CuGaRhS4 (P4_122) was studied in HSE06, where its calculated energy gap equals 0.00 eV.

Within HSE06, C4H2N2NiO5S (P2_1) is found to have a calculated energy gap of 3.86 eV.

Within HSE06, Ca2Pd3PtSb4 (P-4m2) is found to have a calculated energy gap of 0.00 eV.

TiMoMn4 (F-43m) (+1.6% biaxial strain in the (001) plane) was studied in LAK, where its calculated energy gap equals 0.00 eV.

TiMn5Co6 (Immm) was studied in r²SCAN, where its calculated energy gap equals 0.00 eV.

The (100) surface of SrPdAuSi2 (I-4m2) (8.7 Å film) was studied in HISS, where its calculated energy gap equals 0.00 eV.

Within HISS, the (100) surface of LaTi2Ga4 (I4/mmm) (6.8 Å film) is found to have a calculated energy gap of 0.00 eV.

KO (P4_2/mnm) was studied in HSE06, where its calculated energy gap equals 3.19 eV.

ScBiS2 (C2/c) (uniaxially strained by -2.4% along [010], zero transverse strain) was studied in GGA-PBEsol, where its calculated energy gap equals 0.00 eV.

Within HSEsol, CdHgTe2 (I-42d) is found to have a calculated energy gap of 0.57 eV.

KVCl4 (I-4) was studied in HSE06, where its calculated energy gap equals 3.43 eV.

Sc2AlHg (Fm-3m) (keeping the Sc2AlIn lattice) was studied in LDA, where its calculated energy gap equals 0.00 eV.

ScMg2Au4Al (R-3m) was studied in r²SCAN, where its calculated energy gap equals 0.00 eV.

Within HSE06+D3, 1T-TiS2 (P-3m1) is found to have a calculated energy gap of 0.56 eV. In the lab, it shows a band gap of 0.2 eV (approximate, degenerate semiconductor).

Within HSE06, LiTl2AgSe4 (I-4) is found to have a calculated energy gap of 0.86 eV.

ThCdAsN (R-3m) was studied in HSE06, where its calculated energy gap equals 1.10 eV.

Within HSE06, Mg2ZnP3H3 (C2) is found to have a calculated energy gap of 2.35 eV.

BeZnSTe (R3m) (under uniaxial strain of -0.8% in the [0001] direction) was studied in r²SCAN, where its calculated energy gap equals 1.40 eV.

GaAl6P4As3 (R3m) ((11-20) biaxial strain, ε = -2%) was studied in r2SCANh, where its calculated energy gap equals 1.88 eV.

Within LDA, WNi3AlGa (P4mm) is found to have a calculated energy gap of 0.00 eV.

Within GGA-PBEsol, BaVNiP2 (I-4m2) ((001) biaxial strain, ε = +2%) is found to have a calculated energy gap of 0.00 eV.

Within r²SCAN, Fr2RbCuF6 (Fm-3m) is found to have a calculated energy gap of 2.33 eV.

Within HSE06, a SrMg2CrN4(110) slab (Pmn2_1) (8.8 Å thick) is found to have a calculated energy gap of 2.32 eV.

Within mTASK, Ba2Lu2O5 (P4/mmm) ((001) biaxial strain, ε = -3%) is found to have a calculated energy gap of 4.18 eV.